Simulation summary

Compound  Space group  Case  Method  Remark  Result
BeHgSiGeAs4  P2  2 + 2 superlattice  DFT (PBEsol)  -  mean electron mass 0.24 electron masses
Rb2HgF6  Fm-3m  -  DFT (PBEsol)  -  reflectance at 589 nm 4.806 %; refractive index at 589 nm 1.387; refractive index at 193 nm 1.626; extinction coefficient at 193 nm 0.198
Fm-3m Cu(100) on P42/mmc PtS(101)  -  -  r²SCAN+rVV10  -  shortest distance across 2.17 Å; interface dipole -0.453 eV
MgHg$_3$RhNi  C2/m  under 12 GPa pressure  MACE-MPA-0 (machine-learned potential)  -  lowest optical phonon at the zone centre (negative if imaginary) -26.16 cm⁻¹
Na$_3$TbBi$_2$Se$_6$  C2/m  -  r²SCAN+rVV10  -  energy of formation -1.24 eV per atom
BaSr$_2$Cr$_2$O$_8$  C2  -  r²SCAN+U  -  net moment 0.15 μB per atom
NiSnS  P213  -  r2SCAN meta-GGA  -  plasma frequency 0.50 eV; rms Fermi velocity 1.48 ×10⁵ m/s; resistivity times mean free path 339 ×10⁻¹⁶ Ω m²
V2WMo  Fm-3m  at 6 GPa  r2SCAN meta-GGA  -  lowest optical phonon at the zone centre (negative if imaginary) 201.1 cm⁻¹
Cu$_3$HgZn$_2$GaSiTe$_8$  P2  -  r²SCAN's bands fitted to HSE06's (with spin-orbit coupling)  -  band gap of the bands used, in HSE06 with spin-orbit coupling 0.91 eV
Li$_2$YBiTe$_4$  P2/m  -  r²SCAN shifted to the HSE06 gap+SOC  -  calculated onset above band gap 0.18 eV; onset of direct absorption at 10 per μm 1.76 eV; direct absorption at 589 nm 33 per μm; efficiency of an ideal solar cell 0.5 μm thick by direct absorption 28.2 %
Cu$_4$Ag$_2$Al$_9$  C2/m  uniaxial strain ∥ [010]: +1.5%, transverse dimensions constant  CHGNet 0.3.0 (machine-learned potential)  -  energy relative to the unstrained cell 1.302 meV/atom; uniaxial stress, positive in tension 1.787 GPa
TaRhCoZn  F$\bar{4}$3m  -  MN12-SX  -  density of states within about 0.2 eV of the Fermi level 0.274 states/eV per atom; spin polarisation near the Fermi level 99.95 %; largest spin moment on one atom 1.532 μB
Ni$_4$Ir$_3$  I4/mmm  -  r2SCAN meta-GGA  -  volume 12.3 Å³ per atom
MnPtGa  P-62m  -  r2SCAN meta-GGA  -  calculated band gap 0.00 eV
Pb$_4$(BO$_3$)$_2$(SO$_4$)  P2$_1$/c  -  r2SCAN meta-GGA  -  electrons per atom (filled shells, S 3p) 1.2; band centre from the valence band top (filled shells, S 3p) -6.63 eV; electrons per atom (filled shells, O 2p) 4.9; band centre from the valence band top (filled shells, O 2p) -3.11 eV
Pb$_2$ZrTiO$_6$  I4mm  -  r2SCAN meta-GGA  -  mean Bader basin volume (Pb) 20.3 Å³; mean Bader basin volume (Zr) 10.1 Å³; mean Bader basin volume (Ti) 7.0 Å³; mean Bader basin volume (O) 13.0 Å³
CsCaCO$_3$F  P$\bar{6}$2m  B-for-C substitution (site 2 of 2), 1 in every 6 substituted  DFT (PBEsol)  doubtful: the moment doesn't fit the electron count, so bands are partly filled on this k-mesh  net spin moment of the cell 0.810 μB; largest spin moment on one atom 0.097 μB
CsK$_2$PuCl$_5$  Immm  -  r²SCAN+rVV10  -  magnetisation 0.23 T; spin polarisation at Fermi level 78 %
Ni12AlP3  P4/mmm  -  MS-PBEl  -  density of states within about 0.4 eV of the Fermi level 0.765 states/eV per atom
Cs$_3$Ac$_3$PuO$_8$  R$\bar{3}$m  -  r2SCAN meta-GGA  -  calculated least direct gap 1.31 eV
Mg4AuSn2  Cmmm  -  r2SCAN meta-GGA  -  permittivity at 633 nm (ε1) -4.1; permittivity at 633 nm (ε2) 19
CoNi$_2$Ga$_2$Ge  Cmmm  -  r2SCAN meta-GGA  -  resistivity at 300 K of a square wire 8 nm wide in r2SCAN, with any correction for spin-orbit coupling 6.7 μΩ cm; Drude lifetime of the electrons at 300 K in r2SCAN, with any correction for spin-orbit coupling 24.0 fs; phonon-limited resistivity at 77 K by Ziman's formula in r2SCAN, with any correction for spin-orbit coupling 1.27 μΩ cm; plasma energy in r2SCAN, with any correction for spin-orbit coupling 4.78 eV; rise of the phonon-limited resistivity with temperature at 300 K in r2SCAN, with any correction for spin-orbit coupling 0.368 % per K; ratio of the highest to the lowest resistivity by direction 11.28
BeB$_2$C$_2$  Pmmn  temperature: 300 K  r2SCAN meta-GGA  -  median speed (heat carriers along the worst direction) 5.5 km/s; median lifetime (heat carriers along the worst direction) 21 ps
KAlSe$_2$  I$\bar{4}$2d  -  DFT-LDA  -  energy of formation -1.11 eV per atom